We ran r2SCAN meta-GGA on Cu2MgCr4S8 (R-3m, no. 166) (T = 300 K) and found that its frequency at which the normalised accumulated lattice thermal conductivity reaches 50% is 52 cm⁻¹ and its frequency at which the normalised accumulated lattice thermal conductivity reaches 90% is 179 cm⁻¹.